DFT results

crystal, symmetry, method, E above hull [meV atom⁻¹], cohesion energy [eV/atom], Fermi-level density of states [per eV per atom], γ_bare [mJ/(mol K²)], crystallographic density D_x [g/cm³], DFT+SOC formation energy [eV/atom]
Ti2AuC, R-3m, DFT-r2SCAN, 31, 5.84, 0.77, 7.28, 9.11, -0.747